First-principles data

FeCo3 in Cmmm by MACE-MPA-0 (machine-learned potential) => conventional cell volume 89.78 Å³, number of atoms in the cell 8
La4Pt2Pd2As3P in C2 by DFT (PBEsol) => unit-cell volume 1029 Å³, number of atoms in the cell 48
Cs2Rb2K4Pd3PtTe8 in P1 by hybrid DFT (HSE06) => volume of the conventional unit cell (Z = 1) 709.0 Å³
NiAgPt2 in R-3m by MACE-MPA-0 (machine-learned potential) => volume of the conventional unit cell (hexagonal axes) 180.0 Å³, number of atoms in the cell 12
Sn2FeCaO6 in P42/nmc, #137 by r2SCAN+U => unit cell volume (Z = 4) 473.2 Å³
As3Te2 in R-3m, #166 by r2SCAN+rVV10 => unit cell volume (hexagonal axes) 389.4 Å³, number of formula units Z 3
GaBaGeSb3 in P21/m, #11 by DFT (r2SCAN) => unit-cell volume 385.5 Å³, number of formula units Z 2
rutile CrO2 in P42/mnm, #136 by BEEF-vdW => unit cell volume 58.56 Å³, number of formula units Z 2
TcRb2CsO4 in I-42m, #121 by hybrid DFT (HSE06) => cell volume 355.9 Å³, number of formula units Z 2, volume per atom 22.24 Å³
wurtzite MgTe in P63mc, #186 by DFT (LDA) => unit cell volume (Z = 2) 129.3 Å³
HgSb in Pbca, #61 by r2SCAN+D4 => conventional cell volume (Z = 8) 473.7 Å³
Y3Al4Ge2 in P-62m by LAK => conventional cell volume (Z = 1) 185.7 Å³, volume per atom 20.63 Å³
GeSSe in P3m1, #156 by DFT (LDA) => unit cell volume (6 atoms) 120.5 Å³
Sn2Cu2YBa in P-3m1, #164 by PET-MAD-S 1.6 (machine-learned potential) => volume of the conventional unit cell 153.1 Å³, number of formula units Z 1, volume per atom 25.52 Å³
Al4GaP2As3 in I-4m2, #119 by PET-MAD-S 1.6 (machine-learned potential) => unit-cell volume 437.6 Å³, number of formula units Z 2
PdPtCa2 in Fm-3m, #225 by DFT (r2SCAN) => unit cell volume (16 atoms) 336.3 Å³, volume per atom 21.02 Å³
tetragonal MoFeSr2O6 in I4/m, #87 by DFT (PBEsol) => volume of the unit cell (20 atoms) 241.4 Å³, volume per atom 12.07 Å³
Al4SrS7 in C2/c, #15 by DFT (r2SCAN) => cell volume V (48 atoms) 1171 Å³
wurtzite-derived Mg2SbN3 by DFT (PBEsol) => cell volume V 324.8 Å³, number of formula units Z 4
NiRh4Si2 in R-3m, #166 by PET-OMat-S (machine-learned potential) => cell volume V (hexagonal axes) 285.2 Å³, number of atoms in the cell 21
CuLaOSe in P4/nmm, #129 by DFT (r2SCAN) => conventional cell volume 145.0 Å³, number of atoms in the cell 8, volume per atom 18.12 Å³
CdAuZr2 in P4mm, #99 by SevenNet-0 (machine-learned potential) => unit cell volume 84.68 Å³, number of formula units Z 1
pyrope (Al2Mg3Si3O12) by DFT (LDA) => cell volume (Z = 8) 1462 Å³
Ti2Pt3Ag in Pmm2 by DFT (r2SCAN) => unit cell volume (72 atoms) 1143 Å³